Q: What does r2SCAN+rVV10 with HSE06 band edges give for Fm-3m PbSe(100) on F-43m CdS(110)?
A: The hole barrier from PbSe into CdS is 1.51 eV.

Task: estimate the r2SCAN+U+rVV10 result for monoclinic CrRhBr6 (space group C2, #5) (300 K).
Answer: lattice thermal conductivity κL of an individual 100 nm crystallite along the a axis 4.0 W m⁻¹ K⁻¹, b-axis lattice thermal conductivity of a single 100 nm grain 3.8 W m⁻¹ K⁻¹ and κL ∥ c (within one 100 nm grain) 0.95 W m⁻¹ K⁻¹

Q: What does HSE06 give for a neutral P-site vacancy (site 2 of 2) in monoclinic ordered InP0.5As0.5 (space group Cc, #9) (simulation box of 32 atoms) (remark: doubtful)?
A: The computed max. energy gap near EF is 0.614 eV.

Task: estimate the r2SCAN with HSE06 band edges result for an O-site vacancy in orthorhombic perovskite strontium stannate (space group Pnma, #62) (Wyckoff 4c, x = 0.49, y = 0.25, z = 0.57) (remark: further charges may be stable).
Answer: N_unpaired (q = +2) 0.00, N_unpaired (q = +1) 1 and N_unpaired (q = 0) 0.00

Task: estimate the r2SCAN+rVV10 result for P-3m1 HfTe2(0001) on F-43m BeTe(111)A, fit 3 (remark: this method failed a lab check: work of separation).
Answer: separation work 0.432 J m-2

Q: What does r2SCAN give for InGaS2 (space group P21/m) (+1.6% biaxial strain in the (010) plane)?
A: The E_strain is 1.635 meV/atom and the mean in-plane stress σ∥ (positive = tensile) is 0.559 GPa.

Task: estimate the r2SCAN result for monoclinic Pd8Te2Se (space group C2/m, #12).
Answer: ħω_p (intraband, unscreened) 3.43 eV, minimum principal-axis bare plasma energy ħω_p,min 2.64 eV, position of the lowest plasmon resonance 14.32 eV, −ε′/ε″ (633 nm) 0.07, solar absorptance of an opaque sample 42 % and visible light transmittance of a 10 nm film 27 %

Task: estimate the r2SCAN result for rhombohedral SrLa2ZrO6 (space group R3, #146).
Answer: u_rms of O along c at 298 K 0.102 angstrom and rms displacement of O perpendicular to c at 298 K 0.091 angstrom

Q: What does HSE06 give for a defect pair of a Hf-on-In substitution and an In-site vacancy in monoclinic InGaZnO4 (IGZO) (space group P2/m, #10) (compositionally ordered alloy) (remark: the host may rearrange around Hf_In–v_In(+1); Hf_In–v_In can rearrange into a lower defect)?
A: The (−/+) defect level above the top of the valence band is 1.13 eV and the (−/+) defect level below the bottom of the conduction band is 1.86 eV.

Q: What does PBEsol+DMFT give for WFe5 (space group P-62m)?
A: The computed band gap is 0.00 eV.

Q: What does r2SCAN+rVV10 give for monoclinic BaCaLa2Te4 (space group P2/m, #10)?
A: The nearest-neighbour La–Te distance is 3.21 angstrom, the nearest-neighbour Ca–Te distance is 3.25 angstrom and the nearest-neighbour Ba–Te distance is 3.36 angstrom.

Task: estimate the r2SCAN result for hexagonal SrCu6Sb4 (space group P-6, #174).
Answer: unscreened plasma frequency 3.82 eV, √⟨v_F²⟩ 5.22 ×10⁵ m/s, product of electrical resistivity ρ and carrier mean free path λ 19.1 ×10⁻¹⁶ Ω m², minimum plasma frequency 3.67 eV, largest intraband plasma frequency 4.11 eV and resistivity–mean free path product along the best axis 16.4 ×10⁻¹⁶ Ω m²

Task: estimate the r2SCAN with spin–orbit coupling result for holes in Ta2PdS6 (space group C2/m) (remark: The undoped crystal's own electrons and holes change the coefficient by 10 μV/K or more up to 10²⁰ per cm³ at 300 K, up to 10²⁰ at 600 K and up to 10²⁰ at 900 K, and the second set's often at heavier doping and lower temperature too. Those values, of which some even have their sign reversed, hang on the overlap, and on giving electrons and holes the same relaxation time. r2SCAN can close a real gap. HSE06 gives these bands a gap of 0.32 eV).
Answer: max. power factor/τ (T = 300 K) 6.5 ×10¹⁰ W/(m K² s), max. power factor/τ (T = 600 K) 10 ×10¹⁰ W/(m K² s) and max. power factor/τ (T = 900 K) 9.7 ×10¹⁰ W/(m K² s)

Task: estimate the r2SCAN result for tetragonal Al2SiTe (space group I-42d, #122) (applied [001]–[100] shear of +1.5%).
Answer: computed smallest direct gap 1.268 eV

Task: estimate the r2SCAN+rVV10 with HSE06 band edges result for a Cl-on-Se substitution in monoclinic In3AsSe3 (space group Cm, #8) (2a site (0.18, 0, 0.09), most favorable growth conditions for the defect).
Answer: defect formation energy ΔHD,q (q = +1, EF = EV) -0.36 eV, defect formation energy ΔHD,q (q = 0, EF = EV) 0.53 eV and defect formation energy ΔHD,q (q = -1, EF = EV) 1.69 eV

Task: estimate the the RPA on formation and cohesion (on r2SCAN's orbitals) result for monoclinic MnFeSi2 (space group P21, #4).
Answer: cohesive energy in the random-phase approximation 4.20 eV per atom

Q: What does r2SCAN+rVV10 give for C5H7O2Tl (space group Iba2)?
A: The crystallographic density Dx is 3.40 g/cc.

Q: What does r2SCAN give for orthorhombic CaAu2Al4 (space group Pnma, #62)?
A: The computed band gap is 0.00 eV.

Q: What does HSE06 give for orthorhombic Y2MoO5 (space group Pnma, #62)?
A: The computed Eg (direct) is 2.29 eV.

Q: What does r2SCAN give for cubic AuInCr4S8 (space group F-43m, #216)?
A: The volume magnetization μ0M is 0.52 T.

Q: What does HSE06 with spin–orbit coupling give for HgCdTeSe (space group R3m)?
A: The relaxation-time-normalized electrical conductivity of the undoped crystal at 300 K is 0.072 ×10¹⁸ per Ω m s, the relaxation-time-normalized electrical conductivity of the undoped crystal at 600 K is 0.50 ×10¹⁸ per Ω m s and the relaxation-time-normalized electrical conductivity of the undoped crystal at 900 K is 1.2 ×10¹⁸ per Ω m s.

Task: estimate the PBEsol+D3(BJ)-ATM result for tetragonal ordered Cs2Te0.5Se0.5 (space group P4/mmm, #123).
Answer: softest optical mode frequency at q = 0 (negative if unstable) 38.54 cm-1, average high-frequency dielectric constant 3.794 and directionally averaged long-wavelength refractive index 1.948

Task: estimate the HSE06+D3 result for bismuthinite (bismuth trisulfide) (space group Pnma, #62) (applied [010]–[100] shear of +1.2%) (remark: without LO-TO splitting).
Answer: highest-frequency Γ mode without LO–TO splitting 315 cm-1

Task: estimate the r2SCAN+rVV10 result for BiPaS4 (space group C2/m).
Answer: monolayer ionization potential 6.83 eV, monolayer EA 5.01 eV, monolayer thickness between outermost atomic centers 2.88 angstrom, single-layer strain on separation from the parent crystal 0.0 %, stacking period per layer in the parent crystal 5.80 angstrom and shortest interlayer contact 3.66 angstrom